First-principles data

With r²SCAN+rVV10, we obtain for Sr$_2$MnTiO$_6$ [Fm$\bar{3}$m, #225] a unit cell volume (40 atoms) of 451.6 Å³ and a volume per atom of 11.29 Å³.
Calculations on CdZnSeTe [P3m1] with LDA yield a unit-cell volume of 110.4 Å³ and a number of formula units Z of 1.